Computed values

GFN1-xTB (tight binding) gives zinc-blende InP (F-43m, No. 216) ((110) plane strained biaxially by +1%) a wavenumber of the lowest-lying optical phonon at the Brillouin zone centre (negative if imaginary) of 324.3 cm-1.
rVV10 gives rhombohedral Bi2Se3 (under uniaxial strain of +1.2% in the [11-20] direction) a wavenumber of the lowest-lying optical phonon at the Brillouin zone centre (negative if imaginary) of 39.14 cm-1.